Simulation summary

formula & symmetry & system & functional & remark & result & measured \\
\hline
orthorhombic FeCo₁₀Ni & Pmm2 & at 5 GPa & HSE06 hybrid DFT & doubtful: the cell isn't fully relaxed & average DOS within approximately ±0.4 eV of the Fermi level 0.313 states/eV per atom; DOS spin polarization near E_F -29.92 %; maximum local spin moment 3.262 μB & - \\
baddeleyite-type HfO₂ & - & (In_Hf + Al_Hf) complex & r2SCAN meta-GGA & the host may rearrange around Al_Hf–In_Hf(0) & pairing energy for Al_Hf⁰ + In_Hf⁰ → (Al_Hf–In_Hf)⁰ (positive if bound) 1.18 eV & - \\
monoclinic K₂MoF₅ & C2/c & - & r²SCAN+U & - & hole effective mass along [010] 19 mₑ & - \\
rhombohedral SrCu₄As₂ & R-3m & - & r2SCAN meta-GGA & - & crystallographic density D_x 6.94 g/cm^3; decomposition energy ΔE_d (compound minus competing phases) 26 meV atom⁻¹; E_coh 3.71 eV atom⁻¹; DOS at E_F 0.21 per eV per atom & - \\
MnPd4PtAs & P4/mmm & - & r2SCAN meta-GGA & - & spontaneous magnetization 0.49 T; spin polarization at E_F 39 % & - \\
cubic Rh₇Sn & Fm-3m & Pb_Sn defect, 1 in 4 & MS-PBEl & - & average DOS within approximately ±0.4 eV of the Fermi level 1.019 states/eV per atom & - \\
trigonal NiZrSnO₆ & P312 & - & r²SCAN+U+rVV10 & - & net magnetization 0.00 μ_B/atom & - \\
Cr3Si-type Mo₃Si & - & - & RPBE & - & modulus of elasticity in shear (isotropic) 126 GPa; polycrystalline elastic modulus E 321 GPa; isotropic Poisson's ratio 0.277; elastic stiffness constant C11 450 GPa; elastic stiffness constant C12 135 GPa; elastic stiffness constant C13 135 GPa & Young's modulus 304.11 GPa, C11 505 GPa (single crystal, nanoindentation) \\
tetragonal Rb₂TlTaO₄ & I-4 & - & r2SCAN meta-GGA & - & energy offset between the first and second valence bands 0.82 eV & - \\
cubic LaPd₃S₄ & Pm-3n & - & r2SCAN meta-GGA & - & interband imaginary permittivity ε″ at 0.5 eV 22; interband imaginary permittivity ε″ at 0.75 eV 6.3; interband imaginary permittivity ε″ at 1 eV 4.9; interband imaginary permittivity ε″ at 1.25 eV 5.4; interband imaginary permittivity ε″ at 1.5 eV 7.0; interband imaginary permittivity ε″ at 2 eV 13 & - \\
Hg2WO4 & C2/c & - & r²SCAN+rVV10 & - & average on-site IFC (Hg) 128 N/m; average on-site IFC (W) 787 N/m; average on-site IFC (O) 245 N/m & - \\
orthorhombic GaAl₃N₄ & Pmn2₁ & Vac_N defect, site 4b at 0.24 0.66 0.38 & DD-RSH-CAM & - & (0/-) charge transition level above the VBM 5.01 eV; (0/-) charge transition level below the CBM 0.73 eV; (-/2-) charge transition level above the VBM 5.70 eV; (-/2-) charge transition level below the CBM 0.03 eV & - \\
orthorhombic LaYCo & Immm & at 8 GPa & r2SCAN meta-GGA & - & cell volume per atom 22.5 Å³/atom & - \\
tetragonal Tl₂HSBr & P4mm & - & r2SCAN meta-GGA & - & cell volume per atom 26.5 Å³/atom & - \\
(001)-oriented monoclinic Mg₂V₂O₇ surface & C2/c & top layer Mg, then O, from the bulk band edges & r2SCAN meta-GGA & - & conduction band minimum below the vacuum level 4.35 eV & - \\
zincite (ZnO) & - & In_Zn defect & HSE06 hybrid DFT & - & net magnetic moment of the defect with charge +1 0 μB & - \\
orthorhombic Hf₃Ru & Immm & - & r2SCAN meta-GGA & - & interband imaginary permittivity ε″ at 3 eV 17; interband imaginary permittivity ε″ at 5 eV 12 & - \\
cubic Li₁₂Bi₃Sb & Pm-3m & - & DFT (PBEsol) & - & average lattice thermal conductivity at 300 K 2.045 W/(m K); average κ_L at 300 K (isotopically pure) 2.055 W/(m K) & - \\
hexagonal LiAl₂(OH)₆Br & P6₃/mcm & - & r²SCAN+rVV10 & - & electron DOS mass m_de 0.49 mₑ; conduction-band effective DOS at 300 K 8.7e+18 per cm³; ΔE to next CB 0.37 eV; hole effective mass 5.2 mₑ; effective hole mass for density of states calculations 7.8 mₑ; VB effective density of states at 300 K 5.5e+20 per cm³ & - \\
rhombohedral K₄Np₃ZrS₈ & R-3m & - & r²SCAN+rVV10 & - & formation energy from the elements -1.88 eV atom⁻¹ & - \\
orthorhombic AgCu₂PS₄(010)/TiO₂(100) [P4₂/mnm] heterointerface & - & - & r²SCAN+rVV10 with HSE06 band edges & - & barrier height for holes going from AgCu₂PS₄ to TiO₂ 2.33 eV; barrier height for electrons going from TiO₂ to AgCu₂PS₄ 1.45 eV & - \\
La4Pt2Au5 & P2/m & - & r2SCAN meta-GGA & - & reflectivity at 450 nm 41 %; reflectivity at 550 nm 42 %; reflectivity at 633 nm 46 %; reflectivity at 650 nm 47 % & - \\
hexagonal HfTiSbP & P-6m2 & - & r2SCAN meta-GGA & - & density of states at the Fermi level with spin-orbit coupling 0.28 per eV per atom & - \\
Y6RuTe5 & C2/m & 99Ru Mössbauer spectrum & r²SCAN+rVV10 & - & Ru Mössbauer isomer shift with respect to ruthenium metal 0.48 mm/s; Ru Mössbauer quadrupole coupling constant e²qQ -0.65 mm/s; electric field gradient V_zz at Ru -8.41 ×10²¹ V/m²; asymmetry parameter of the electric field gradient at Ru 0.30 & - \\